Calculated properties

Ga5Sb3S3 (Pmm2) by BSE on r²SCAN -> linear dichroism of the S K edge 0.32 Mb, depth of the S K edge's first peak under the conduction band by the Bethe-Salpeter equation -0.5 eV